ilmenite O3SnTi / HSE06+D3 / magnetic moment 0.00 μB per formula unit
Li2B2O3F2 (P321) / rev-vdW-DF2 / magnetic moment 0.00 μB per formula unit
Nb2Te (C2/m) / DFT (r2SCAN) / magnetic moment 0.00 μB per formula unit
scheelite-type KO4Tc / r²SCAN+rVV10 / magnetic moment 0.00 μB per formula unit
POF3 (R3m) / DFT (PBE) / magnetic moment 0.00 μB per formula unit
orthorhombic LiAlH4 (lithium aluminum hydride) (Cmmm, no. 65) / r²SCAN+rVV10 / magnetic moment 0.00 μB per formula unit
orthorhombic KNpO3 (potassium neptunium oxide) (Pnma, no. 62) / DFT (r2SCAN) / magnetic moment 2.0 μB per formula unit
tetragonal Be4P2Te (P4_2/nmc, no. 137) / r²SCAN+rVV10 / magnetic moment 0.00 μB per formula unit
hexagonal intermetallic Na2Pt (P6/mmm, no. 191) / DFT (r2SCAN) / magnetic moment 0.00 μB per formula unit
tetragonal CsTc2P2 (cesium technetium phosphide) (I4/mmm, no. 139) / DFT (PBE) / magnetic moment 0.00 μB per formula unit
Li3FeF6 (P21/c) / r²SCAN+U (remark: the magnetic order is undecided) / magnetic moment 5.0 μB per formula unit
rhombohedral GeMg3O5 (R-3m, no. 166) / DFT (r2SCAN) / magnetic moment 0.00 μB per formula unit